CSe2 (Cmce), at 3 GPa; r²SCAN+D3(BJ); enthalpy relative to the P42/mnm phase -38.57 meV/atom